Computed values

the RPA on formation and cohesion (on r2SCAN's orbitals) run on Ba3CaTa2O9 (P-3m1) finished: E_coh (RPA) = 6.35 eV atom⁻¹, RPA energy of formation ΔE_f = -3.33 eV atom⁻¹
the RPA on formation and cohesion (on r2SCAN's orbitals) run on CoC (P63/mmc) finished: E_coh (RPA) = 4.97 eV atom⁻¹
the RPA on formation and cohesion (on r2SCAN's orbitals) run on Ga2GeO5 (Cmcm) finished: E_coh (RPA) = 4.69 eV atom⁻¹, RPA energy of formation ΔE_f = -1.99 eV atom⁻¹
the RPA on formation and cohesion (on r2SCAN's orbitals) run on bloedite (Na2Mg(SO4)2·4H2O) finished: E_coh (RPA) = 3.85 eV atom⁻¹, RPA energy of formation ΔE_f = -1.57 eV atom⁻¹